Computed values

1. Eu2Zn3In (space group Cm, monoclinic): PBEsol unit-cell volume (12 atoms) 267.4 Å³
2. Sc6In2O (space group Fm-3m, cubic): r²SCAN+D3(BJ) unit-cell volume 709.4 Å³, number of atoms in the cell 36, volume per atom 19.70 Å³
3. SnGeSi2O8 (space group C2, monoclinic): MACE-MPA-0+D3(BJ) (machine-learned potential) unit-cell volume 365.8 Å³, number of atoms in the cell 24
4. ordered PbSe0.25S0.75 (space group Pm-3m, cubic): PBEsol unit-cell volume 211.9 Å³, number of atoms in the cell 8, volume per atom 26.48 Å³
5. SrCo2Al3 (space group P6/mmm): MS-B86bl unit-cell volume 102.5 Å³, number of atoms in the cell 6
6. Dy2FeCo2 (space group Immm, orthorhombic): r2SCAN unit-cell volume (Z = 2) 177.4 Å³
7. Sr2CuNiO4 (space group I4/mmm, tetragonal): r²SCAN+U unit-cell volume 207.4 Å³, number of atoms in the cell 16
8. GeO2 (space group Pna2_1, orthorhombic): r2SCAN unit-cell volume 185.0 Å³, number of atoms in the cell 12
9. NTe (space group Cmcm, orthorhombic): r²SCAN+D3(BJ) unit-cell volume (8 atoms) 148.7 Å³, volume per atom 18.59 Å³
10. MgYAuGa (space group F-43m): TM unit-cell volume (Z = 4) 319.1 Å³
11. HfZr3S3Se5 (space group P3m1, trigonal): LDA unit-cell volume (12 atoms) 271.1 Å³, volume per atom 22.59 Å³
12. C22H36N4O12 (space group P-1, triclinic): r²SCAN+rVV10 unit-cell volume 623.1 Å³, number of atoms in the cell 74
13. Sr2HfPbO6 (space group Pmm2, orthorhombic): PBEsol unit-cell volume (10 atoms) 145.1 Å³
14. Sr2MnAs2 (space group Ibam, orthorhombic): r²SCAN+rVV10 unit-cell volume (Z = 4) 538.4 Å³
15. In2GaAs2Sb (space group Cm): r2SCAN unit-cell volume 342.6 Å³, number of formula units Z 2
16. ordered Ga0.5Al0.5As (space group P3m1, trigonal): PBEsol+D3(BJ) unit-cell volume 89.47 Å³, number of atoms in the cell 4, volume per atom 22.37 Å³